Simulation summary

Q: What does r²SCAN+rVV10 give for TlAgMgSe₂ in Cmme?
A: The electron effective mass m_e* along the c direction is 0.29 m₀, the effective electron mass in the b direction is 0.30 m₀ and the a-axis electron effective mass is 0.31 m₀.